First-principles data

We ran DFT-LDA on Cd3ZnO4 [Pm-3m] (remark: doubtful: the cell and its end members may not have kept one structure) and found that its E_mix (ref. CdO and ZnO, both Fm-3m) is 82.36 meV per atom. When CdZnO2 [P4/mmm] is calculated with PET-OMAD-S (machine-learned potential) (remark: doubtful: the cell and its end members may not have kept one structure), the E_mix (ref. CdO and ZnO, both Fm-3m) is 105.7 meV per atom.